## HfLi2O3 [C2/c], Hf vacancy (V_Hf)
r2SCAN with HSE06 band edges results
unpaired-spin count for q = -4: 0.00

## orpiment (As2S3), Sn-on-As substitution (Sn_As), on the 4e position, fractional coordinates 0.38, 0.18, 0.01
r2SCAN+rVV10 with HSE06 band edges results
unpaired-spin count for q = +1: 0.00
unpaired-spin count for q = 0: 1
unpaired-spin count for q = -1: 0.00

## Ba4NaSb3O12 [Im-3m], W-on-Sb substitution (W_Sb)
r2SCAN with HSE06 band edges results
remark: further charges may be stable
unpaired-spin count for q = +1: 0.00
unpaired-spin count for q = 0: 1

## Cu2BeSiS4 [I-42m], Al on Be's site
r2SCAN with HSE06 band edges results
unpaired-spin count for q = +1: 0.00
unpaired-spin count for q = 0: 1
unpaired-spin count for q = -1: 0.00

## CaAlO4B [Ccc2], La-on-Ca substitution (La_Ca)
r2SCAN with HSE06 band edges results
remark: further charges may be stable
unpaired-spin count for q = +1: 0.00
unpaired-spin count for q = 0: 1

## GeNb2O6 [Cc], Ti on Nb's site, site 4a at 0.16 0.25 0.38
r2SCAN with HSE06 band edges results
unpaired-spin count for q = +1: 0.00
unpaired-spin count for q = 0: 1
unpaired-spin count for q = -1: 0.00

## In4As3P [P-43m], P self-interstitial (P_i)
r2SCAN+rVV10 with HSE06 band edges results
unpaired-spin count for q = +1: 0.00
unpaired-spin count for q = 0: 1

## Ca3ZrSi2O9 [P21/c], Nb on Zr's site
r2SCAN with HSE06 band edges results
unpaired-spin count for q = +1: 0.00
unpaired-spin count for q = 0: 1
unpaired-spin count for q = -1: 2
unpaired-spin count for q = -2: 3

## YSi3N5 [P212121], N antisite on the Si site (N_Si), 4a site at (0.03, 0.66, 0.84)
r2SCAN with HSE06 band edges results
remark: further charges may be stable
unpaired-spin count for q = +1: 0.00
unpaired-spin count for q = 0: 1
unpaired-spin count for q = -1: 0.00

## BiBa2SbO6 [C2/m], Co-on-Sb substitution (Co_Sb)
r2SCAN with HSE06 band edges results
remark: further charges may be stable
unpaired-spin count for q = 0: 2
unpaired-spin count for q = -1: 1
unpaired-spin count for q = -3: 3

## tetragonal WBaO4, W vacancy (V_W)
r2SCAN with HSE06 band edges results
unpaired-spin count for q = +2: 2
unpaired-spin count for q = +1: 1
unpaired-spin count for q = 0: 0.00
unpaired-spin count for q = -1: 1
unpaired-spin count for q = -3: 1
unpaired-spin count for q = -4: 0.00

## SrLi4P2 [R-3m], vanadium-on-Li substitution, 6c lattice site at (0, 0, 0.14) in reduced coordinates
r2SCAN with HSE06 band edges results
unpaired-spin count for q = +2: 2
unpaired-spin count for q = +1: 3
unpaired-spin count for q = 0: 4
unpaired-spin count for q = -1: 5